{"formula": "AlSiON glass (32.6 at.% Al, 10.9 at.% Si, 28.3 at.% O and 28.3 at.% N)", "xc": "r2SCAN+rVV10", "remark": "a learned potential made the glass; this method failed its lab check; its conductivities tend to be low", "k_AF (T = 600 K) [W m⁻¹ K⁻¹]": 1.81}
{"formula": "ordered CaCdSi0.5Ge0.5", "sg": "Imma", "xc": "DFT (PBEsol)", "volume [A^3/atom]": 22.7}
{"formula": "Co3O2F4", "sg": "P21", "xc": "r2SCAN+U", "energy above hull (E_hull) [meV/atom]": 93, "mass per unit volume [g/cm³]": 4.82}
{"formula": "Tl2SrCeS4", "sg": "P2/m", "xc": "hybrid DFT (HSE06)", "calculated direct gap E_g^dir [eV]": 1.44, "calculated fundamental gap including spin–orbit effects [eV]": 0.93, "calculated lowest direct bandgap including spin-orbit interaction [eV]": 1.31}
{"formula": "C23H32N4", "sg": "P1", "xc": "r2SCAN+rVV10", "hole effective mass along a direction 18° from [1−10] [mₑ]": 5.6, "hole effective mass along a direction 15° from [110] [mₑ]": 15}
{"formula": "hafnium oxide (HfO2)", "sg": "Pbcn", "xc": "r2SCAN shifted to the HSE06 gap", "refractive index at 589 nm for light polarized along a": 2.06, "n_b(589 nm)": 2.02, "refractive index for 589 nm light polarised parallel to the c-axis": 2.08, "experiment": "HfO2 (phase not stated): refractive index 1.95 (infrared)"}
{"formula": "HfCu3Se3S", "sg": "R3m", "xc": "hybrid DFT (HSE06)", "calculated bandgap energy [eV]": 0.00}
{"formula": "C14H11LiO4", "sg": "P-1", "xc": "hybrid DFT (HSE06)", "calculated direct gap E_g^dir [eV]": 4.47, "calculated fundamental gap including spin–orbit effects [eV]": 4.44}
{"formula": "La2OsPtP2O2", "sg": "P-4m2", "xc": "DFT (r2SCAN)", "closest La–O contact distance [Å]": 2.36, "closest Os–P contact distance [Å]": 2.39, "closest Pt–P contact distance [Å]": 2.39}
{"formula": "Li4Ca(BO3)2", "sg": "Pnnm", "case": "hole-type charge carriers", "xc": "HSE06 with spin–orbit coupling", "remark": "The holes are so heavy that they may hop rather than move in bands, which the calculation assumes", "peak thermoelectric power factor per relaxation time at room temperature [×10¹⁰ W/(m K² s)]": 13, "peak thermoelectric power factor per relaxation time at 600 K [×10¹⁰ W/(m K² s)]": 15, "peak thermoelectric power factor per relaxation time at 900 K [×10¹⁰ W/(m K² s)]": 16}
{"formula": "GdY3V4O16", "sg": "C222", "xc": "DFT (r2SCAN)", "hole effective mass along the b axis [mₑ]": 3.6, "c-axis hole mass m_h,c [mₑ]": 4.1, "hole effective mass along the a axis [mₑ]": 7.3}
{"formula": "Rb2KBi", "sg": "P63/mmc", "xc": "r2SCAN+rVV10 shifted to the HSE06 gap", "calculated onset–gap separation (E_onset − E_gap) [eV]": 0.22, "direct absorption onset at α = 10 μm⁻¹ [eV]": 1.74, "direct-transition absorption coefficient α(589 nm) [per μm]": 33, "ideal solar conversion efficiency of a 0.5 micron thick PV cell without phonon-assisted absorption [%]": 9.5}